Computed values

TaPd12 (Im-3); r2SCAN; unit cell volume (26 atoms) 407.2 Å³
TiMo (Pm-3m); PBEsol; volume of the conventional unit cell (2 atoms) 30.53 Å³
rhombohedral TiSrO3 (R-3); r²SCAN+U+rVV10; unit cell volume (hexagonal axes) 394.2 Å³; number of formula units Z 6
cubic AuSr2As (Fm-3m); PBEsol; cell volume V 422.9 Å³; number of formula units Z 4